Calculated properties

Formula & Symmetry & Theory & Result \\
\hline
Ta3W2Cr3N4 & P4mm & PET-OMAD-S (machine-learned potential) & unit cell volume 133.4 Å³; number of atoms in the cell 12; volume per atom 11.11 Å³ \\
BeZnTe2 & Cm & DFT (PBEsol) & volume of the conventional unit cell (Z = 2) 199.0 Å³; volume per atom 24.88 Å³ \\
Hf2Te2SeS7 & P1 & HSE06+D3(BJ) & unit-cell volume 272.1 Å³; number of formula units Z 1 \\
RbBaCuC4 & R3m & hybrid DFT (HSE06) & unit-cell volume (hexagonal axes) 542.4 Å³; number of formula units Z 3 \\
LiLuO2 & I4_1/amd & PW91 & unit cell volume (16 atoms) 194.8 Å³; volume per atom 12.18 Å³ \\
Ir2PtCoSi4 & Pm & DFT (LDA) & unit cell volume (Z = 1) 107.9 Å³ \\
MgCd2ZnTe3S & Cm & PET-OMAD-S (machine-learned potential) & cell volume 475.0 Å³; number of atoms in the cell 16 \\
AlAg & P4/nmm & PET-OMAD-S (machine-learned potential) & volume of the conventional unit cell (4 atoms) 65.14 Å³ \\
CsLaCd2Te2S2 & R-3m & r²SCAN+rVV10 & cell volume V (hexagonal axes, Z = 3) 815.0 Å³; volume per atom 33.96 Å³ \\
Rb2MgFeF6 & R-3m & PBE+U & unit cell volume (hexagonal axes) 936.6 Å³; number of atoms in the cell 60 \\
VWRhPt & Pmmm & DFT (LDA) & unit-cell volume (Z = 1) 55.51 Å³; volume per atom 13.88 Å³ \\
GaAlN2 & R-3m & DFT (PBE) & volume of the unit cell (hexagonal axes) 109.1 Å³; number of formula units Z 3 \\
RaSnH6 & R-3 & DFT (PBEsol) & cell volume (hexagonal axes) 307.2 Å³; number of atoms in the cell 24 \\
δ-TaN & Fm-3m & DFT (PBEsol) & cell volume V (Z = 4) 83.67 Å³ \\
SrCuP & P6_3/mmc & DFT (LDA) & unit cell volume 117.2 Å³; number of atoms in the cell 6 \\
BiSb3Se3Te3 & Cm & PBE+D3 & volume of the conventional unit cell 622.7 Å³; number of atoms in the cell 20; volume per atom 31.14 Å³ \\
Ba7Fe(BO3)6 & P-1 & DFT (r2SCAN) & unit-cell volume 468.8 Å³; number of atoms in the cell 32 \\
ZrTi3O8 & P2/m & PET-OMAD-S (machine-learned potential) & unit cell volume (12 atoms) 130.8 Å³ \\
Mg6Bi2N & Fm-3m & DFT (PBEsol) & cell volume 732.5 Å³; number of atoms in the cell 36 \\
CaZn2Sn & Fm-3m & r²SCAN+rVV10 & cell volume (16 atoms) 331.1 Å³ \\
PbSc2Br8 & P2 & rev-vdW-DF2 & conventional cell volume 351.4 Å³; number of formula units Z 1 \\
TaReB & Fmmm & DFT (PBE) & unit-cell volume 302.3 Å³; number of atoms in the cell 24; volume per atom 12.60 Å³ \\
Ce2PdIn8 & P4/mmm & DFT (r2SCAN) & unit cell volume 272.6 Å³; number of atoms in the cell 11; volume per atom 24.78 Å³ \\
antiferrodistortive strontium titanate & - & DFT (PBE) & unit cell volume 246.0 Å³; number of formula units Z 4; volume per atom 12.30 Å³ \\